With r2SCAN, we obtain for hexagonal close-packed Al (+1.6% strain along [0001], no Poisson relaxation) a density of states within about 0.2 eV of the Fermi level of 0.391 states/eV per atom and a mean Fermi velocity of 15.18 10⁵ m/s.
Calculations on NiAg2CuO4 (P2/m) (+0.5% biaxial strain in the (001) plane) with r2SCAN yield a density of states within about 0.2 eV of the Fermi level of 0.286 states/eV per atom, a spin polarisation near the Fermi level of 6.39 %, a largest spin moment on one atom of 0.861 μB, an energy relative to the unstrained cell of 0.379 meV/atom and a mean in-plane stress, positive in tension of 1.345 GPa.
Calculations on beta-Sn (I41/amd) with r²SCAN-L yield a density of states within about 0.2 eV of the Fermi level of 0.485 states/eV per atom and a mean Fermi velocity of 12.20 10⁵ m/s.
With optB88-vdW, we obtain for Ba3Cd2P4 (C2/m, no. 12) a density of states within about 0.2 eV of the Fermi level of 0.318 states/eV per atom.
Calculations on Au (+1.5% [111] uniaxial strain) with r²SCAN+D4 yield a density of states within about 0.2 eV of the Fermi level of 0.270 states/eV per atom, a mean Fermi velocity of 14.26 10⁵ m/s, a Drude plasma energy (mean over directions) of 9.192 eV, a Drude plasma energy (in the basal plane) of 9.220 eV, a Drude plasma energy (along c) of 9.135 eV and a resistivity times mean free path, ρλ (mean over directions) of 8.441 10⁻¹⁶ Ω m². Measurements on unstrained Au (Fm-3m) find a plasma energy of 9 eV, a plasma energy of 8.6 eV (Drude fit to optical data) and a plasma energy of 8.9 eV (Drude fit with constant interband permittivity).
Calculations on YHfGe (P4/nmm, no. 129) with MS0 yield a density of states within about 0.2 eV of the Fermi level of 0.730 states/eV per atom.
Calculations on VCr2InB4 (Pmmm, no. 47) with PBEsol yield a density of states within about 0.2 eV of the Fermi level of 0.516 states/eV per atom, a shear modulus (Hill average) of 118.0 GPa, a Young's modulus (Hill average) of 300.2 GPa, a Poisson's ratio (Hill average) of 0.272, a longitudinal speed of sound in a polycrystal of 7.413 km/s and a transverse speed of sound in a polycrystal of 4.146 km/s.
Calculations on Hf2Ga (I4/mmm, no. 139) (in the Ti2Ga lattice) with rSCAN yield a density of states within about 0.2 eV of the Fermi level of 0.546 states/eV per atom and a mean Fermi velocity of 4.784 10⁵ m/s.
With v2-sregTM, we obtain for SrNiCuSi (P63mc, no. 186) a density of states within about 0.2 eV of the Fermi level of 0.446 states/eV per atom.
With PBEsol, we obtain for MgGePAs (R3m, no. 160) a density of states within about 0.2 eV of the Fermi level of 0.120 states/eV per atom, a shear modulus (Hill average) of 20.35 GPa, a Young's modulus (Hill average) of 54.31 GPa, an elastic constant C11 of 88.23 GPa, an elastic constant C12 of 47.30 GPa and an elastic constant C13 of 31.23 GPa.
Calculations on A15 Zr3Au (Pm-3n, no. 223) (-3% biaxial strain parallel to (110)) with r2SCAN yield a density of states within about 0.2 eV of the Fermi level of 0.936 states/eV per atom, an energy relative to the unstrained cell of 24.93 meV/atom and a mean in-plane stress, positive in tension of -6.876 GPa.
Calculations on Sc4TiCd5 (P4/mmm, no. 123) (-0.5% biaxial strain parallel to (110)) with r2SCAN yield a density of states within about 0.2 eV of the Fermi level of 0.776 states/eV per atom, a spin polarisation near the Fermi level of 3.82 % and a largest spin moment on one atom of 1.133 μB.
Calculations on Pb5GeSn4 (I-4m2, no. 119) (4 GPa) with LDA yield a density of states within about 0.2 eV of the Fermi level of 0.112 states/eV per atom.
With PBEsol, we obtain for W2B (I4/mcm) (-0.75% biaxial strain in the (110) plane) a density of states within about 0.2 eV of the Fermi level of 0.569 states/eV per atom, an energy relative to the unstrained cell of 2.651 meV/atom and a mean in-plane stress, positive in tension of -4.920 GPa.
Calculations on a CaCu9Cd2(100) slab (P4/mbm, no. 127) (4.1 Å thin film) with r²SCAN+SOC yield a density of states within about 0.2 eV of the Fermi level of 0.398 states/eV per atom.
Calculations on PuOF (P4/nmm, no. 129) with PBEsol+SOC (remark: doubtful) yield a density of states within about 0.2 eV of the Fermi level of 1.181 states/eV per atom.